SiNF [No. 31], temp. 600 K by r2SCAN+rVV10 => phonon frequency below which 50% of the heat is carried 341 1/cm, phonon frequency below which 90% of the heat is carried 617 1/cm
MgIn2SnO6 [No. 146], temp. 600 K by r2SCAN meta-GGA => phonon frequency below which 50% of the heat is carried 61 1/cm, phonon frequency below which 90% of the heat is carried 118 1/cm
half-Heusler LuPtSb, temp. 600 K by r2SCAN meta-GGA => phonon frequency below which 50% of the heat is carried 54 1/cm, phonon frequency below which 90% of the heat is carried 125 1/cm
Bi2MnRuO8 [Cmmm], at 300 K by r2SCAN+U => phonon frequency below which 50% of the heat is carried 66 1/cm, phonon frequency below which 90% of the heat is carried 183 1/cm
In2AlSb3 [No. 119], temp. 300 K by r2SCAN+rVV10 => phonon frequency below which 50% of the heat is carried 31 1/cm, phonon frequency below which 90% of the heat is carried 75 1/cm
Ba2La2Mn4O11 [Cmmm], at 300 K by r2SCAN+U => phonon frequency below which 50% of the heat is carried 59 1/cm, phonon frequency below which 90% of the heat is carried 253 1/cm
monoclinic Nb6C5, temp. 300 K by r2SCAN meta-GGA => phonon frequency below which 50% of the heat is carried 143 1/cm, phonon frequency below which 90% of the heat is carried 218 1/cm
WRu7 [No. 187], temp. 300 K by r2SCAN meta-GGA => phonon frequency below which 50% of the heat is carried 135 1/cm, phonon frequency below which 90% of the heat is carried 203 1/cm